DFT results

Within r2SCAN+rVV10, orthorhombic Ta₃SiTe₆ in Pnma is found to have a density of states at the Fermi energy of 0.37 per eV per atom.
Within r²SCAN, beta′-Mg₉Si₅ is found to have a modulus of rigidity of 43 GPa and an E-modulus of 104 GPa.
monoclinic Na₃Co₂SbO₆ in C2/m was studied in r2SCAN+U shifted to the HSE06 gap, where its RI (long-wavelength limit) equals 1.85, its high-frequency dielectric constant ε_∞ equals 3.43, its 589 nm refractive index equals 1.89, its long-wavelength Δn equals 0.099, its birefringence at a wavelength of 589 nm equals 0.111 and its Abbe value equals 32.
Within r2SCAN+rVV10, tetragonal Na₂ZnGeTe₄ in I-4 (remark: doubtful: it includes the strain energy of another functional's geometry) is found to have a formation enthalpy of -0.6 eV per atom.
Within GGA-PBEsol, trigonal Cu₃AuInSn in P3m1 is found to have a minimum optical phonon frequency ω_min at the Γ point (imaginary modes negative) of 27.08 cm^-1.
monoclinic MgCm₂IrO₆ in P2₁/c was studied in r²SCAN, where its density of states at the Fermi energy equals 0.15 per eV per atom.
Within r²SCAN, hexagonal Ca₂Mg₂CuP₃ in P6₃/mmc (for T = 600 K) is found to have a wavenumber below which modes carry 50% of the heat in a polycrystal with 100 nm grains of 98 cm^-1 and a wavenumber below which modes carry 90% of the heat in a polycrystal with 100 nm grains of 210 cm^-1.
Within r²SCAN, Mg3Nb2N5 in C2/m is found to have an incompressibility of 216 GPa.